Calculated properties

- niobium hemicarbide (Nb2C) (space group P-3m1, No. 164): DFT (r2SCAN) cell volume V 42.36 Å³, number of atoms in the cell 3, volume per atom 14.12 Å³
- Mo2ReSSe5 (space group Cm): r2SCAN+D3(BJ) cell volume V 357.0 Å³, number of atoms in the cell 18
- Na3AsS3 (space group R3c): PET-MAD-S 1.6 (machine-learned potential) conventional cell volume (hexagonal axes) 926.0 Å³, number of formula units Z 6
- Mg4(CN2)N2 (space group Pnma, No. 62): hybrid DFT (HSE06) unit cell volume 400.7 Å³, number of atoms in the cell 36, volume per atom 11.13 Å³